Computed values

Formula	Space group	Theory	Result
SrCu3Ge4O12	Im-3	GGA-PBEsol	unit cell volume 385.6 Å³; number of formula units Z 2
Pb2Zn2Se3Te	Cm	HSEsol	conventional cell volume 448.2 Å³; number of atoms in the cell 16
AuAlSeS	Cm	MACE-MPA-0 (machine-learned potential)	cell volume 518.2 Å³; number of formula units Z 6
Li4Cl3I	R-3m	GGA-PBE	cell volume V (hexagonal axes) 470.4 Å³; number of formula units Z 3
Si4C3Ge	Pm	r²SCAN	unit-cell volume (8 atoms) 100.4 Å³; volume per atom 12.55 Å³
MnAu5	Pmmn	SevenNet-0 (machine-learned potential)	unit cell volume (12 atoms) 209.7 Å³
NbMnCoIn	F-43m	GGA-PBEsol	cell volume V (Z = 4) 225.0 Å³
CaPtAl	P4/nmm	PET-MAD-S 1.6 (machine-learned potential)	volume of the unit cell 126.8 Å³; number of formula units Z 2
AgNiCrF6	P-31c	r²SCAN+U	unit-cell volume 244.4 Å³; number of atoms in the cell 18; volume per atom 13.58 Å³
Heusler LiPd2Ge	Fm-3m	GGA-PBEsol	cell volume V 215.7 Å³; number of formula units Z 4
Li4AgO3	Pmmm	HSE	volume of the unit cell 78.16 Å³; number of formula units Z 1
ZrNbSi2	R-3m	r²SCAN	unit cell volume (hexagonal axes) 218.8 Å³; number of atoms in the cell 12; volume per atom 18.23 Å³